compound & symmetry & theory & remark & ΔE_mix vs. Fm-3m Cs2SnCl6 and Fm-3m Cs2SnBr6 [meV atom⁻¹] \\
\hline
Cs2SnBr4Cl2 & I4/mmm, #139 & HSEsol & doubtful: it includes the strain energy of another functional's geometry & 3.451 \\